Computed values

r2SCAN+rVV10 run on cubic C(100)/cubic Rh(100) (remark: this method missed its lab check) finished: electronic contribution to the film's out-of-plane dielectric constant = 5.88
r2SCAN+rVV10 run on F-43m BN(110) on Fm-3m Au(110) (remark: this method missed its lab check) finished: electronic contribution to the film's out-of-plane dielectric constant = 4.48
r2SCAN+rVV10 run on C2/m Al2O3(100) on P-6m2 WN(10-10) (remark: this method missed its lab check) finished: electronic contribution to the film's out-of-plane dielectric constant = 3.02
r2SCAN+rVV10 run on Pca21 HfO2(100) on Fm-3m Cu(100) (remark: this method missed its lab check) finished: electronic contribution to the film's out-of-plane dielectric constant = 4.63
r2SCAN+rVV10 run on cubic ZrO2(111) (distorted by relaxation)/cubic Pd(111) (remark: this method missed its lab check) finished: electronic contribution to the film's out-of-plane dielectric constant = 5.18